According to DFT (PBE), Li<sub>2</sub>Pd<sub>2</sub>Sn (space group R-3m, rhombohedral) (wavelength: 633, thickness: 10) has a metric chroma (C*) of 12, an integrated solar absorptance A<sub>sol</sub> of an optically flat surface of 29 %, a T<sub>vis</sub> (10 nm film) of 47 % and a spectral width of the hyperbolic region of 0.00 eV.